| compound | symmetry | functional | plasma frequency of the conduction electrons [eV] |
|---|---|---|---|
| Ca4Ti2Ta3N9 | P2/m | r²SCAN, from the optical spectrum | 3.76 |
| full-Heusler Co2MnAl | - | r²SCAN, from the optical spectrum | 2.31 |